Computed values

r²SCAN+rVV10 gives GaITe₂Zn (Cm, monoclinic) a density of 5.36 g/cm³, an energy above competing phases of 22 meV/atom and a cohesive energy of 2.73 eV/atom.

r²SCAN+rVV10 gives a-Al₂₈.₁B₁₇.₂O₂₇.₉N₂₆.₈ (remark: a learned potential made the glass) a density of 2.773 g/cm³, a Young's modulus of 163.600 GPa, a mean coordination of the cations of 3.795, a mean bond length of 1.728 Å and a formation energy of -2.022 eV/atom.

r²SCAN+rVV10 gives α-O₃W (P4/nmm, tetragonal) a density of 6.96 g/cm³, an energy above competing phases of 18 meV/atom and a cohesive energy of 6.55 eV/atom. In experiments on O3W (P21/c), the cohesive energy is 2439.8 kJ/mol (enthalpy of atomisation at 298.15 K). In experiments on O3W (monoclinic, P21/c), the density is 7.2 g/cm³.

r²SCAN predicts that B₃Zr₇ (P6₃mc, hexagonal) has a density of 6.29 g/cm³, an energy above competing phases of 146 meV/atom, a cohesive energy of 6.17 eV/atom and a states at Fermi level of 0.41 per eV per atom.

r²SCAN predicts that amorphous Fe56Co20B16Ta8 (remark: a learned potential made the glass) has a density of 8.84 g/cm³.

r²SCAN+rVV10 predicts that Mg2Ag6Ga (P42/mnm) has a density of 8.36 g/cm³, an energy above competing phases of 0 meV/atom, a cohesive energy of 2.96 eV/atom and a states at Fermi level of 0.23 per eV per atom.

r²SCAN predicts that LaNiSn₂Zn (P4/nmm, tetragonal) has a density of 7.70 g/cm³ and a hydrostatic bulk modulus of 83.1 GPa.

r²SCAN gives CdHf₂O₆Sr (P4₂/nmc, tetragonal) a density of 8.32 g/cm³, an energy above competing phases of 1 meV/atom and a cohesive energy of 6.48 eV/atom.

r²SCAN gives CoO₄Ti₂ (Fd3̄m, cubic) (remark: doubtful) a density of 4.798 g/cm³, a mean distance to the nearest neighbour of 1.983 Å, a lattice constant a of 8.460 Å and a mean distance from the Co site to its 4 nearest neighbours of 1.958 Å.

r²SCAN+rVV10 predicts that a-(Hf₀.₈₁Si₀.₁Zr₀.₀₉)O₂ (remark: a learned potential made the glass) has a density of 8.509 g/cm³, a Young's modulus of 148.925 GPa, a mean coordination of the cations of 6.220, a mean bond length of 2.082 Å and a formation energy of -3.644 eV/atom.

r²SCAN predicts that KSc2F7 (Cmmm) has a density of 3.11 g/cm³, an energy above competing phases of -23 meV/atom and a cohesive energy of 5.57 eV/atom.

r²SCAN+rVV10 gives amorphous aluminum lanthanum zinc oxide (Al₀.₅₁La₀.₃₆Zn₀.₁₃O₁.₄₃₅) (remark: a learned potential made the glass) a density of 4.743 g/cm³, a Young's modulus of 88.339 GPa, a mean coordination of the cations of 5.161, a mean bond length of 2.152 Å and a formation energy of -3.248 eV/atom.

r²SCAN+D3(BJ) predicts that S₅SnTeV₂ (P3m1, trigonal) has a density of 4.622 g/cm³, a mean distance to the nearest neighbour of 2.482 Å, a lattice constant a of 3.404 Å, a lattice constant c of 18.21 Å and a mean distance from the V site to its 6 nearest neighbours of 2.481 Å.

r²SCAN predicts that Hf2Ta4VW6 (R-3m) has a density of 16.14 g/cm³, a cohesive energy of 7.53 eV/atom and a states at Fermi level of 0.456 per eV per atom.

r²SCAN predicts that Au₃LaO₆ (P2₁/m, monoclinic) has a density of 9.62 g/cm³, an energy above competing phases of -46 meV/atom and a cohesive energy of 4.29 eV/atom.

r²SCAN gives Al₄Mn₅Ta (P4/mmm, tetragonal) a density of 6.47 g/cm³.

r²SCAN predicts that AsCaCdHO₅ (Pnnm, orthorhombic) has a density of 3.79 g/cm³, an energy above competing phases of 32 meV/atom and a cohesive energy of 4.36 eV/atom.

r²SCAN+rVV10 gives amorphous Bi69Si16Nb15 oxide (remark: a learned potential made the glass) a density of 7.14 g/cm³.

r²SCAN+rVV10 predicts that CaCdS2 (R-3m) has a density of 4.21 g/cm³, an energy above competing phases of 42 meV/atom and a cohesive energy of 4.01 eV/atom.

r²SCAN+rVV10 predicts that amorphous Si84Al16 oxynitride with 10% N (remark: a learned potential made the glass) has a density of 2.385 g/cm³, a Young's modulus of 84.928 GPa, a mean coordination of the cations of 4.005, a mean bond length of 1.657 Å and a formation energy of -2.755 eV/atom.

r²SCAN gives CrFe₇ (Fm3̄m, cubic) a density of 7.56 g/cm³.

r²SCAN+rVV10 predicts that As₃Ba₂La₂ (R3̄m, rhombohedral) has a density of 4.96 g/cm³, an energy above competing phases of 56 meV/atom, a cohesive energy of 4.64 eV/atom and a states at Fermi level of 0.25 per eV per atom.

r²SCAN predicts that ordered Ta₀.₅Nb₂.₅In (I4/mmm, tetragonal) has a density of 9.647 g/cm³, a mean distance to the nearest neighbour of 2.873 Å, a lattice constant a of 4.855 Å, a lattice constant c of 12.78 Å and a mean distance from the Ta site to its 8 nearest neighbours of 2.838 Å.

r²SCAN predicts that K2Ba(O2)2 (I4/mmm) has a density of 2.66 g/cm³, an energy above competing phases of 1155 meV/atom and a cohesive energy of 2.57 eV/atom.

a learned potential gives amorphous Si95Mg5 oxynitride with 15% N a density of 2.403 g/cm³, a number density of 72.230 atoms/nm³ and a mean coordination of the cations of 4.018.

r²SCAN gives FHf₃₆ (P3̄m1, trigonal) (spin-paired calculation) a density of 13.19 g/cm³, a cohesive energy of 6.32 eV/atom and a states at Fermi level of 0.612 per eV per atom.

r²SCAN predicts that Mn₅PtTi₆ (Immm, orthorhombic) has a density of 7.62 g/cm³.

r²SCAN predicts that Cl₁₂KNaTc₂ (R3̄m, rhombohedral) has a density of 2.788 g/cm³, a mean distance to the nearest neighbour of 2.421 Å, a lattice constant a of 9.182 Å, a lattice constant c of 16.72 Å, a mean distance from K to its 12 nearest neighbours of 3.606 Å and a mean distance from Na to its 12 nearest neighbours of 3.258 Å.

r²SCAN predicts that O₆Pb₂Ru (P4₂/mnm, tetragonal) has a density of 8.67 g/cm³, an energy above competing phases of 32 meV/atom, a cohesive energy of 4.26 eV/atom and a states at Fermi level of 0.03 per eV per atom.

GGA-PBEsol predicts that Pb₂SnTe₄Zn (R3m, rhombohedral) has a density of 7.681 g/cm³, a mean distance to the nearest neighbour of 3.055 Å, a lattice constant a of 4.380 Å, a lattice constant c of 43.29 Å and a mean distance from the Zn site to its 6 nearest neighbours of 2.926 Å.

r²SCAN gives CuPPtTe₂ (Cmc2₁, orthorhombic) a density of 8.374 g/cm³, a mean distance to the nearest neighbour of 2.486 Å, a lattice constant a of 3.987 Å, a lattice constant b of 17.34 Å, a lattice constant c of 6.252 Å and a mean distance from the Te site to its 4 nearest neighbours of 2.581 Å.

r²SCAN predicts that Hf2CO (Fd-3m) has a density of 13.16 g/cm³, an energy above competing phases of 111 meV/atom and a states at Fermi level of 0.22 per eV per atom.